DFT results

Calculations on non-crystalline Si0.831C0.169:H (29 at.% H, 2.250 g/cc) with r2SCAN+rVV10 (remark: a learned potential made the glass; the alloy has partly unmixed) yield a vibrational entropy at 300 K of 1.78 k_B per atom and a zero-point energy of 131 meV/atom. With r2SCAN+rVV10, we obtain for non-crystalline IGZO (Zn:In:Ga = 43:30:27) (remark: a learned potential made the glass) a vibrational entropy at 300 K of 2.66 k_B per atom and a zero-point energy of 61.8 meV/atom. Calculations on non-crystalline Se-Ge-As-In (9 at.% Ge, 5 at.% As and 5 at.% In, balance Se) with r2SCAN+rVV10 (remark: a learned potential made the glass) yield a vibrational entropy at 300 K of 5.15 k_B per atom and a zero-point energy of 25.5 meV/atom. With r2SCAN+rVV10, we obtain for non-crystalline SiC1.667N0.364 (2.682 g/cc) (remark: a learned potential made the glass) a vibrational entropy at 300 K of 1.125 k_B per atom and a zero-point energy of 119 meV/atom. Calculations on non-crystalline Si-Ca-O (cation ratio Si:Ca = 56:44) with r2SCAN+rVV10 (remark: a learned potential made the glass) yield a vibrational entropy at 300 K of 2.06 k_B per atom and a zero-point energy of 87.3 meV/atom. With r2SCAN+rVV10, we obtain for non-crystalline Ge-Te-Se (36 at.% Te and 17 at.% Se, balance Ge) (remark: a learned potential made the glass) a vibrational entropy at 300 K of 5.28 k_B per atom and a zero-point energy of 22.7 meV/atom. Calculations on non-crystalline Te-Ge-Ga (26 at.% Ge and 8 at.% Ga, balance Te) with r2SCAN+rVV10 (remark: a learned potential made the glass) yield a vibrational entropy at 300 K of 5.58 k_B per atom and a zero-point energy of 20.8 meV/atom. With r2SCAN+rVV10, we obtain for non-crystalline Si21.8Al14.5O60.5N3.2 (remark: a learned potential made the glass) a vibrational entropy at 300 K of 1.66 k_B per atom and a zero-point energy of 99.9 meV/atom. Calculations on non-crystalline Se-In (9 at.% In, balance Se) with r2SCAN+rVV10 (remark: a learned potential made the glass) yield a vibrational entropy at 300 K of 5.35 k_B per atom and a zero-point energy of 23.7 meV/atom. With r2SCAN, we obtain for a-W-Ta (36 at.% Ta, balance W) (remark: a learned potential made the glass; some cells are partly ordered) a vibrational entropy at 300 K of 4.62 k_B per atom and a zero-point energy of 24.9 meV/atom. With r2SCAN+rVV10, we obtain for amorphous Ge35S50Te15 (remark: a learned potential made the glass) a vibrational entropy at 300 K of 4.13 k_B per atom and a zero-point energy of 36.9 meV/atom. Calculations on non-crystalline Si32.8Sr6.6Mg2.1O26.9N31.6 with r2SCAN+rVV10 (remark: a learned potential made the glass) yield a vibrational entropy at 300 K of 1.67 k_B per atom and a zero-point energy of 99.7 meV/atom. With r2SCAN+rVV10, we obtain for amorphous Si53Mg47 oxide (remark: a learned potential made the glass) a vibrational entropy at 300 K of 1.79 k_B per atom and a zero-point energy of 92.3 meV/atom. Calculations on non-crystalline Se-Ge-Si (36 at.% Ge and 14 at.% Si, balance Se) with r2SCAN+rVV10 (remark: a learned potential made the glass) yield a vibrational entropy at 300 K of 4.46 k_B per atom and a zero-point energy of 32.1 meV/atom. Calculations on non-crystalline Se-As-Ge (31 at.% As and 16 at.% Ge, balance Se) with r2SCAN+rVV10 (remark: a learned potential made the glass) yield a vibrational entropy at 300 K of 4.82 k_B per atom and a zero-point energy of 27.8 meV/atom. Calculations on non-crystalline Te-As-Ge-Si (29 at.% As, 16 at.% Ge and 13 at.% Si, balance Te) with r2SCAN+rVV10 (remark: a learned potential made the glass) yield a vibrational entropy at 300 K of 4.91 k_B per atom and a zero-point energy of 27.9 meV/atom. Calculations on non-crystalline Te-Si-Ge (32 at.% Si and 13 at.% Ge, balance Te) with r2SCAN+rVV10 (remark: a learned potential made the glass) yield a vibrational entropy at 300 K of 4.75 k_B per atom and a zero-point energy of 31.9 meV/atom. Calculations on non-crystalline Hf-Al-Si-O (cation ratio Hf:Al:Si = 48:28:24) with r2SCAN+rVV10 (remark: a learned potential made the glass) yield a vibrational entropy at 300 K of 2.02 k_B per atom and a zero-point energy of 82.7 meV/atom. Calculations on non-crystalline Hf21Si15.2Al2.7O30.6N30.6 with r2SCAN+rVV10 (remark: a learned potential made the glass) yield a vibrational entropy at 300 K of 2.02 k_B per atom and a zero-point energy of 85.1 meV/atom. Calculations on non-crystalline Si0.818N0.182:H (34 at.% H, 2.168 g/cc) with r2SCAN+rVV10 (remark: a learned potential made the glass) yield a vibrational entropy at 300 K of 1.61 k_B per atom and a zero-point energy of 126 meV/atom. With r2SCAN, we obtain for amorphous Fe67B17P16 (remark: a learned potential made the glass) a vibrational entropy at 300 K of 2.97 k_B per atom and a zero-point energy of 49.7 meV/atom. With r2SCAN+rVV10, we obtain for non-crystalline Al-Nb-Mg-Hf-O (cation ratio Al:Nb:Mg:Hf = 38:30:18:14) (remark: a learned potential made the glass) a vibrational entropy at 300 K of 2.04 k_B per atom and a zero-point energy of 78.1 meV/atom. With r2SCAN+rVV10, we obtain for amorphous Si87Mg13 oxynitride with 80% N (remark: a learned potential made the glass) a vibrational entropy at 300 K of 1.34 k_B per atom and a zero-point energy of 107 meV/atom. Calculations on non-crystalline ITO (In:Sn = 71:29) with r2SCAN+rVV10 (remark: a learned potential made the glass) yield a vibrational entropy at 300 K of 2.59 k_B per atom and a zero-point energy of 62.8 meV/atom.